Calculated properties

CsCoHfF7 (Cmcm)
functional: PBE+U
volume of the unit cell: 619.6 Å³
number of atoms in the cell: 40
volume per atom: 15.49 Å³

MgSn2ZnO4 (P4mm)
functional: r²SCAN+D3(BJ)
volume of the unit cell (8 atoms): 114.6 Å³

In5Ga2Sb7 (R3m)
functional: r²SCAN+D4
volume of the unit cell (hexagonal axes): 1387 Å³
number of atoms in the cell: 42
volume per atom: 33.02 Å³

La4Au2N (I4/mmm)
functional: r²SCAN
volume of the unit cell: 385.6 Å³
number of formula units Z: 2

4H-SiC
functional: r²SCAN
volume of the unit cell (8 atoms): 82.59 Å³
volume per atom: 10.32 Å³

ZrCuSi2 (P4/nmm)
functional: GGA-PBEsol
volume of the unit cell: 121.1 Å³
number of atoms in the cell: 8

MoWTl2O8 (Cmmm)
functional: GGA-PBEsol
volume of the unit cell: 317.5 Å³
number of atoms in the cell: 24

AgNaIn2Te4 (Pmm2)
functional: GGA-PBEsol
volume of the unit cell: 278.9 Å³
number of atoms in the cell: 8

TlAlSeTe (R3m)
functional: PBE+D3(BJ)
volume of the unit cell (hexagonal axes, 12 atoms): 354.9 Å³
volume per atom: 29.57 Å³

Ba2Sr2Se3Te (Pmmm)
functional: MACE-MPA-0 (machine-learned potential)
volume of the unit cell: 290.5 Å³
number of atoms in the cell: 8

Sr2SnO4 (P42/ncm)
functional: BEEF-vdW
volume of the unit cell (Z = 4): 437.2 Å³

GdFe3(BO3)4 (R32)
functional: B3LYP
volume of the unit cell (hexagonal axes, Z = 3): 615.0 Å³

B2 CoAl
functional: r²SCAN0
volume of the unit cell: 24.62 Å³
number of formula units Z: 1

Ga3AlP3As (Cm)
functional: MACE-MPA-0 (machine-learned potential)
volume of the unit cell: 343.7 Å³
number of formula units Z: 2

Mn2NbVO8 (P2/m)
functional: r²SCAN
volume of the unit cell (Z = 1): 122.4 Å³
volume per atom: 10.20 Å³

Cs3Ca2F7 (P4/mmm)
functional: r²SCAN+rVV10
volume of the unit cell (Z = 2): 474.2 Å³

Mg3SnSeTe3 (R3m)
functional: GGA-PBEsol
volume of the unit cell (hexagonal axes): 621.5 Å³
number of formula units Z: 3

Fe8GaN4 (I4/m)
functional: MACE-MPA-0 (machine-learned potential)
volume of the unit cell: 249.2 Å³
number of atoms in the cell: 26

Cu7Ge (Fm-3m)
functional: GGA-PBEsol
volume of the unit cell: 375.6 Å³
number of formula units Z: 4

WMo5 (Cmmm)
functional: optB88-vdW
volume of the unit cell (12 atoms): 191.8 Å³

Zr2CS (R3m)
functional: r²SCAN
volume of the unit cell (hexagonal axes, Z = 3): 185.9 Å³
volume per atom: 15.49 Å³

AgCuZnSiTe4 (I-4)
functional: r²SCAN
volume of the unit cell: 451.4 Å³
number of atoms in the cell: 16

Ba3CaGe3 (Cmcm)
functional: r²SCAN
volume of the unit cell: 940.8 Å³
number of atoms in the cell: 28

FeRu3P4 (C2)
functional: GGA-PBEsol
volume of the unit cell: 206.3 Å³
number of formula units Z: 2